r2SCAN's bands fitted to HSE06's (with spin-orbit coupling) run on Mo2SeS3 (P3m1) finished: band gap of the bands used, in HSE06 with spin-orbit coupling = 1.16 eV
r2SCAN with spin–orbit coupling run on BiSI (P21/m) finished: valence spin splitting = 0.00 meV, valence spin splitting coefficient α = 0.00 eV Å, conduction spin splitting = 0.00 meV, conduction spin splitting coefficient α = 0.00 eV Å
PET-OMAD-S (machine-learned potential) run on SnHg4Se2Te3 (R3m) finished: volume = 25.9 Å³/atom
r2SCAN+U shifted to the HSE06 gap run on Th2S3-type Ti2O3 finished: calculated onset above band gap = 0.19 eV, onset of direct absorption at 10 per μm = 1.79 eV, direct absorption at 589 nm = 23 per μm, efficiency of an ideal solar cell 0.5 μm thick by direct absorption = 27.7 %
r²SCAN run on TiNb5Ru10B4 (P4/m) finished: elastic constant (C11) = 479 GPa, elastic constant (C12) = 197 GPa, elastic constant (C13) = 169 GPa, elastic constant (C33) = 525 GPa, elastic constant (C44) = 156 GPa, elastic constant (C66) = 163 GPa
MACE-MPA-0 (machine-learned potential) run on MgHfPtZn (F-43m), under biaxial strain of -1.5% in the (001) plane finished: lowest optical phonon at the zone centre (negative if imaginary) = 91.86 cm⁻¹
r²SCAN run on Pd2AgAl3 (P4/mmm) finished: interband ε2 (3 eV) = 11, interband ε2 (5 eV) = 5.3
r2SCAN+rVV10 with HSE06 band edges run on Ag2CdSiTe4 (I-42m), fluorine dopant on a tellurium site, growth conditions giving the lowest defect formation energy (remark: further charges may be stable) finished: formation energy with Fermi level in mid gap = 1.78 eV
r²SCAN run on FrAm2F8 (C2/m) finished: states at the Fermi level = 0.90 per eV per atom
r2SCAN+rVV10 run on AgAu (R-3m) finished: bulk modulus = 140 GPa
r2SCAN with HSE06 band edges run on BiPO4 (P21/m), oxygen self-interstitial (remark: further charges may be stable) finished: unpaired electrons (charge +1) = 1, unpaired electrons (charge 0) = 0.00, unpaired electrons (charge -2) = 0.00
r²SCAN run on Ca2ScAg2 (P4/mbm) finished: bulk modulus = 46 GPa